Simulation summary

Crystal	Space group	Functional	Result
Y3VO6	Cmc21	r²SCAN+U	E_above_hull 82 meV atom⁻¹; density ρ 5.21 g/cm3
KPI3	P-1	r²SCAN+rVV10	E_above_hull 43 meV atom⁻¹; cohesive energy (E_coh) 2.44 eV atom⁻¹; density ρ 3.74 g/cm3; formation energy E_f calculated with spin–orbit coupling (SOC) -0.665 eV atom⁻¹
Cs3KCu2Cl6	P-3m1	r²SCAN+rVV10	E_above_hull 112 meV atom⁻¹; cohesive energy (E_coh) 3.29 eV atom⁻¹; density ρ 2.81 g/cm3
Na3Tl3CoBr8	R-3m	r²SCAN+U+rVV10	E_above_hull 45 meV atom⁻¹; density ρ 4.90 g/cm3; formation energy E_f calculated with spin–orbit coupling (SOC) -1.157 eV atom⁻¹
MgBeTe2	Pmn2_1	r²SCAN+rVV10	E_above_hull 49 meV atom⁻¹; cohesive energy (E_coh) 3.37 eV atom⁻¹; density ρ 4.36 g/cm3; formation energy E_f calculated with spin–orbit coupling (SOC) -0.686 eV atom⁻¹
LaCrIrO6	P-31c	r²SCAN+U	E_above_hull 58 meV atom⁻¹; density ρ 6.73 g/cm3; formation energy E_f calculated with spin–orbit coupling (SOC) -2.175 eV atom⁻¹
UOICl	R3m	r²SCAN+rVV10	E_above_hull 35 meV atom⁻¹; cohesive energy (E_coh) 5.29 eV atom⁻¹; density ρ 7.01 g/cm3; formation energy E_f calculated with spin–orbit coupling (SOC) -2.387 eV atom⁻¹
Tl3VCl7	Cm	r²SCAN+U+rVV10	E_above_hull 83 meV atom⁻¹; density ρ 4.95 g/cm3; formation energy E_f calculated with spin–orbit coupling (SOC) -1.136 eV atom⁻¹